DFT results

At the r2SCAN meta-GGA level, kieserite-type MgSeO4·H2O (C2/c, no. 15) shows a maximum polar LO phonon wavenumber of 3360 cm⁻¹.
According to r2SCAN+rVV10 and HSE06, rubidium tetrachlorocuprate (Rb2CuCl4) (Cmce, no. 64) has a maximum polar LO phonon wavenumber of 315 cm⁻¹.
At the r2SCAN meta-GGA level, orthorhombic silver(I) chromate shows a maximum polar LO phonon wavenumber of 911 cm⁻¹.
According to r2SCAN meta-GGA, BaSrPdO3 (Imm2, no. 44) has a maximum polar LO phonon wavenumber of 645 cm⁻¹.